Simulation summary

[r²SCAN+rVV10] Gd6NiCl10 (P-1): conduction-band effective mass = 1.40 m_e
[r²SCAN+U] Na3TiCl6 (P21/c): conduction-band effective mass = 7.80 m_e